First-principles data

formula & functional & peak n-type power factor (PF) [μW/(cm K²)] \\
\hline
ZrCuSiAs-type LaZnAsO & a model fitted to full electron-phonon transport (PBEsol, on bands fitted to HSE06's) & 4 \\